DFT results

r2SCAN+rVV10 run on amorphous As25S75 (remark: a learned potential made the glass) finished: constant-volume specific heat (harmonic approximation, 500 K) = 0.557 J/(g K), constant-volume specific heat (harmonic approximation, 600 K) = 0.565 J/(g K)
DFT-r2SCAN run on Eu2MgVO6 (C2/m) finished: V–O nearest-neighbor distance = 1.87 Å, Mg–O nearest-neighbor distance = 2.03 Å, Eu–O nearest-neighbor distance = 2.38 Å
DFT-r2SCAN run on SrNi5Zn7 (Imm2) finished: R(450 nm) = 54 %, R(550 nm) = 58 %, R(633 nm) = 61 %, R(650 nm) = 61 %
DFT-r2SCAN run on Ga2Ti2O7 (I4/m) finished: bulk modulus = 172 GPa
DFT-r2SCAN run on Y3MnB7 (Cmcm) (remark: metallic, and in good metals electrons carry most of the heat) finished: Pugh ratio (K/G) = 1.09, longitudinal speed of sound = 8.35 km/s, shear wave velocity = 5.36 km/s, average speed of sound = 5.89 km/s, characteristic Debye temperature Θ = 777 K, κ_L,min = 2.1 W/(m·K)
r2SCAN with HSE06 band edges run on Cu2B2SeS3 (C2), F_S center, Wyckoff site 4c, atomic coordinates 0.25, 0.77, 0.31 (remark: further charges may be stable) finished: (1+/1-) CTL above the VBM = 1.76 eV, (1+/1-) CTL below the CBM = 0.81 eV
HSE06 + SOC run on ZnAl2Te3Se (P1), holes finished: maximum power factor divided by relaxation time at 300 K with a Seebeck coefficient magnitude of at least 100 μV/K = 6.4 ×10¹⁰ W/(m K² s)
DFT-r2SCAN run on InTaS2 (P-6m2) finished: average on-site force constant of In = 30 N/m, average on-site force constant of Ta = 306 N/m, average on-site force constant of S = 190 N/m
HSE06 on a learned potential's paths run on kesterite-type Cu2ZnGeS4, copper hopping between interstitial positions, ion charge: 1, path: the easiest finished: migration barrier E_m = 0.17 eV
r2SCAN+rVV10 run on AsPO4 (Pnma), at 300 K finished: lattice thermal conductivity κ_L in the a direction = 2.6 W/(m·K), b-direction phonon thermal conductivity k_ph = 7.1 W/(m·K), κ_L,c = 2.3 W/(m·K)
r2SCAN+rVV10 run on C8H6O5Pb (P21/c) finished: electron effective mass = 2.20 m₀
DFT-r2SCAN run on hexagonal Ni2Si finished: calculated E_g = 0.00 eV; vs experimental value: Ni2Si (Pnma): band gap = 0 eV (metallic, no gap)
DFT-r2SCAN run on Sc2N (P63mc) finished: ε_1 at 633 nm = 0.66, imaginary dielectric function ε_2(633 nm) = 5.1
DFT-HSE06 run on ZB InP, P_In-O_P complex finished: metastable (3+/2+) CTL above the VBM = 0.82 eV, metastable (3+/2+) CTL below the CBM = 0.53 eV
DFT-r2SCAN run on Y10RuAl3 (P63/mmc) finished: Y 4d partial density of states at the Fermi level per eV per Y atom = 0.80, Ru 4d partial density of states at the Fermi level per eV per Ru atom = 0.17, Al 3p partial density of states at the Fermi level per eV per Al atom = 0.36
r2SCAN+rVV10 run on K3In2Sb3 (Cmcm) finished: electric field gradient (EFG) V_zz at indium nuclei = 2.85 ×10²¹ V/m², electric field gradient asymmetry η at the indium nucleus = 0.22, In quadrupolar coupling magnitude = 53.3 MHz, highest ν_NQR(In) = 8.84 MHz
rVV10 run on CuI (C2/m) finished: calculated density = 5.135 g cm⁻³, mean nearest-neighbour (NN) spacing = 2.515 Å, a-axis length = 7.155 Å, b lattice parameter = 5.216 Å, c-axis lattice parameter = 6.671 Å, β angle of the conventional unit cell = 98.29 °; vs experimental value: CuI (cubic, F-43m): density = 5.62 g/cm³
DFT-r2SCAN run on andalusite-type Al2GeO5, (110) surface finished: surface ionization potential (IP) = 7.88 eV
DFT-HSE06 run on ZnMn3O7 (R-3) finished: calculated E_g = 3.40 eV
AM05 run on L12 CrPt3 (Pm-3m), (111) surface, thickness t = 8.9 Å (remark: doubtful) finished: density of states N(E) averaged over approximately E_F ± 0.2 eV = 1.492 states/eV per atom
DFT-r2SCAN run on Y8NiAl3 (P63mc) finished: Y 4d partial density of states at the Fermi level per eV per Y atom = 0.68, Ni 3d partial density of states at the Fermi level per eV per Ni atom = 0.29, Al 3p partial density of states at the Fermi level per eV per Al atom = 0.28
r2SCAN+U run on Mn7V5O16 (P21/c) finished: hull distance = 12 meV atom⁻¹, calculated density = 4.75 g cm⁻³
r2SCAN + SOC run on Hf6MnGe2 (P-62m) finished: magnetic anisotropy energy density = -0.96 MJ/m³, magnetic anisotropy ΔE = -1.0 meV per magnetic atom, μ₀M_spin = 0.17 T
r2SCAN+rVV10 run on Pm-3m TbZn(110) on an I-42d CuInS2(101) substrate finished: shortest interatomic distance across the interface = 2.57 Å, interface dipole potential = -1.17 eV
DFT-PBEsol run on PtNiCuAl (Pmmm) finished: density of states N(E) averaged over approximately E_F ± 0.2 eV = 0.267 states/eV per atom, avg. Fermi velocity v_F = 4.564 10⁵ m/s
PET-OMAD-S (machine-learned potential) run on GaAl3N4 (Pmn21) finished: atomic volume = 10.7 Å³ per atom
DFT-r2SCAN run on Bi2W3O12 (Pca21) finished: atomic volume = 13.6 Å³ per atom
r2SCAN+U run on RbCeBr3 (Pnma) finished: hull distance = 10 meV atom⁻¹, calculated density = 4.46 g cm⁻³
r2SCAN+rVV10 run on ThBi2 (P4/nmm) finished: ε″ (interband, 3 eV) = 17, ε″ (interband, 5 eV) = 11
r2SCAN shifted to the HSE06 gap run on AgCuSe (Cm) finished: n(0) = 3.19, high-frequency dielectric constant ε_∞ = 10.2, 589 nm refractive index = 4.05, long-wavelength birefringence = 0.225, Δn(589 nm) = 0.756, direct optical absorption onset E_onset at 1 μm⁻¹ = 1.05 eV
DFT-r2SCAN run on CaCu4O3 (Pmma) finished: atomic volume = 11.7 Å³ per atom
r2SCAN + SOC run on IrGa3 (P42/mnm), conduction-band electrons (remark: The undoped crystal's own electrons and holes change the coefficient by 10 μV/K or more up to 10¹⁹ per cm³ at 300 K, up to 10²⁰ at 600 K and up to 10²⁰ at 900 K, and the second set's often at heavier doping and lower temperature too. Those values, of which some even have their sign reversed, hang on the gap, and on giving electrons and holes the same relaxation time. HSE06 gives these bands no gap) finished: thermopower S with 1e+18 carriers/cm³ at 900 K = -39 μV/K, thermopower S with 1e+19 carriers/cm³ at 900 K = -44 μV/K, thermopower S with 1e+20 carriers/cm³ at 900 K = -93 μV/K, thermopower S with 1e+21 carriers/cm³ at 900 K = -121 μV/K